When TlSe2 [I4/mcm] is calculated with r2SCAN+rVV10, the enthalpy of formation is -0.2 eV per atom. When MgHg4S4Te [Imm2] is calculated with optB86b-vdW (remark: doubtful: it includes the strain energy of another functional's geometry), the enthalpy of formation is -0.4 eV per atom. We ran r2SCAN+rVV10 on Ba2SiSe4 [Pnma] and found that its enthalpy of formation is -1.7 eV per atom. We ran r2SCAN+U on AmCu2Ba2TlO7 [Pmm2] and found that its enthalpy of formation is -2.0 eV per atom. We ran r2SCAN+rVV10 on Re2Mo2ZnS8 [Imm2] and found that its enthalpy of formation is -0.9 eV per atom. We ran optB86b-vdW on GaZnAg2Pd4 [P4/mmm] and found that its enthalpy of formation is -0.4 eV per atom. We ran r2SCAN on CrTaTi [P4/nmm] and found that its enthalpy of formation is 0.1 eV per atom. We ran vdW-DF on VTaHf2S4Se4 [C2/m] (remark: doubtful: it includes the strain energy of another functional's geometry) and found that its enthalpy of formation is -1.2 eV per atom. We ran RPBE on disodium octaborate (Na2B8O13) [P21/c] (remark: it relaxed far from the starting structure) and found that its enthalpy of formation is -2.3 eV per atom. When it is measured, the formation enthalpy is -5902.8 kJ/mol (298 K). We ran rSCAN on PbNa2K2O4 [C2/m] (remark: doubtful: it includes the strain energy of another functional's geometry) and found that its enthalpy of formation is -1.4 eV per atom. When Al2MgSe2Te2 [C2] is calculated with SCAN, the enthalpy of formation is -0.9 eV per atom. We ran r2SCAN+D3(BJ)-ATM+SOC on CuLiFrPo2 [I-4m2] and found that its enthalpy of formation is -0.6 eV per atom. We ran WC on SnSi7 [R-3m] and found that its enthalpy of formation is 0.1 eV per atom. We ran r2SCAN on Zn4Au4Ag3 [P-1] and found that its enthalpy of formation is -0.1 eV per atom. When NiEr2As2 [P63/mmc] is calculated with r2SCAN, the enthalpy of formation is -1.4 eV per atom. We ran SG4 on MgTi3N2 [P63/mmc] and found that its enthalpy of formation is -1.3 eV per atom. When Na4P2O7 [P212121] is calculated with r2SCAN, the enthalpy of formation is -2.4 eV per atom. Experiment gives it a formation enthalpy of -3188 kJ/mol (298 K). We ran r2SCAN on Al6Co5Pt [Cmmm] and found that its enthalpy of formation is -0.7 eV per atom. We ran r2SCAN+rVV10 on cubic Cs3Sb [Fm-3m] and found that its enthalpy of formation is -0.6 eV per atom. We ran r2SCAN+rVV10 on BiZnSr2Sb [P21/m] and found that its enthalpy of formation is -0.9 eV per atom. We ran r2SCAN on TmCaNaF6 [P3] and found that its enthalpy of formation is -4.1 eV per atom. We ran AM05 on GaAlS2Te [Imm2] (superlattice with a 1 + 1 repeat) and found that its enthalpy of formation is -0.7 eV per atom. When BiIr2Sb5 [C2/m] is calculated with r2SCAN+rVV10, the enthalpy of formation is -0.3 eV per atom. We ran r2SCAN on W2In2O5 [C2/m] and found that its enthalpy of formation is -1.7 eV per atom.